Calculated properties

[DFT-PBEsol] Ir₂ZnZr (Fm3̄m, cubic): theoretical density = 14.57 g/cm3, mean nearest-neighbour (NN) spacing = 2.715 Å, a-axis lattice constant = 6.271 Å, average Ir-site bond length (8 nearest neighbors) = 2.715 Å